Q: What does PBE+D3(BJ) give for a free-standing 2D crystal of Cr₂S₂Se (bilayer, 0° twist, S atop S)?
A: The density of states within about 0.2 eV of the Fermi level is 0.673 states/eV per atom, the spin polarisation near the Fermi level is 14.68 % and the largest spin moment on one atom is 2.283 μB.